DFT results

Task: estimate the r²SCAN + SOC result for electron carriers in Mg2TeO5 (C2/c, #15).
Answer: Seebeck coefficient at 300 K and a carrier concentration of 1e+18 cm⁻³ -395 μV K⁻¹, Seebeck coefficient at 300 K and a carrier concentration of 1e+19 cm⁻³ -205 μV K⁻¹ and Seebeck coefficient at 300 K and a carrier concentration of 1e+20 cm⁻³ -65 μV K⁻¹

Task: estimate the HSE06 + SOC result for electrons in VFeRuAl (F-43m).
Answer: Seebeck coefficient at 300 K and a carrier concentration of 1e+18 cm⁻³ -460 μV K⁻¹, Seebeck coefficient at 300 K and a carrier concentration of 1e+19 cm⁻³ -266 μV K⁻¹, Seebeck coefficient at 300 K and a carrier concentration of 1e+20 cm⁻³ -104 μV K⁻¹ and Seebeck coefficient at 300 K and a carrier concentration of 1e+21 cm⁻³ -29 μV K⁻¹